DFT results

Experiment gives Cl1 Na1 (Fm-3m) a band gap of 8.5 eV (Cl1 Na1 structure, approximate value).
Task: estimate the evGW0 from r²SCAN result for Cl1 Na1.
Answer: minimum vertical QP gap in eigenvalue-only self-consistent GW with fixed W (evGW0) 8.99 eV

In the lab, O1 Zn1 (P63mc) shows a band gap of 3.25 eV (direct).
Task: estimate the evGW0 from r²SCAN result for O1 Zn1.
Answer: minimum vertical QP gap in eigenvalue-only self-consistent GW with fixed W (evGW0) 3.25 eV